Task: estimate the DFT-PBEsol result for a strontium-on-rubidium substitution (Sr_Rb) in Rb2KCoH6 (rubidium potassium cobalt hydride) (Fm-3m) (1 in 8).
Answer: substitution energy -0.18 eV

Task: estimate the DFT-r2SCAN result for Pd2TaIn intermetallic (P4/mmm).
Answer: field gradient Vzz (Pd) 2.49 ×10²¹ V/m², field gradient's asymmetry (Pd) 0.00, quadrupole coupling size (Pd) 39.8 MHz, highest NQR line (Pd) 11.9 MHz, field gradient Vzz (Ta) 1.67 ×10²¹ V/m² and field gradient's asymmetry (Ta) 0.00

Q: What does DFT-PBEsol give for ZrSi2CGe2 (Imm2)?
A: The volume is 18.5 Å³ per atom.

Task: estimate the DFT-HSE06 result for SrPdAs (strontium palladium arsenide) (P6_3/mmc) (remark: without LO-TO splitting).
Answer: highest zone-center phonon frequency 227 cm⁻¹

Q: What does r2SCAN+rVV10 give for hexagonal LiPd(0001) deposited on monoclinic Mg3P2O8(011)?
A: The shortest distance across is 1.87 Å and the interface dipole is 0.21 eV.

Q: What does DFT-r2SCAN give for osmium diselenide (Pa-3)?
A: The density is 10.84 g/cm³, the energy above competing phases is -108 meV/atom, the cohesive energy is 4.66 eV/atom and the states at Fermi level is 0.02 per eV per atom.
In experiments on OsSe2 (Pa-3), the cohesive energy is 4.42 eV per atom (heats of formation).

Task: estimate the r2SCAN shifted to the HSE06 gap result for CeHgF6 (Fm-3m).
Answer: onset of direct absorption at 10 per μm 4.91 eV, direct absorption at 589 nm 0.00 per μm and efficiency of an ideal solar cell 0.5 μm thick by direct absorption 0.0 %

Task: estimate the DFT-r2SCAN result for Mn2CoB2 (manganese cobalt boride) (P4/mbm).
Answer: formation energy -0.40 eV per atom